## Rb2NpZrO6 (Fm-3m)
r²SCAN+U results
average Bader charge of Rb: 0.84 e
average Bader charge of Np: 2.84 e
average Bader charge of Zr: 2.67 e
average Bader charge of O: -1.20 e

## Ca2LaAg3 (P4/mmm, tetragonal)
r2SCAN meta-GGA results
average Bader charge of Ca: 1.34 e
average Bader charge of La: 1.30 e
average Bader charge of Ag: -1.32 e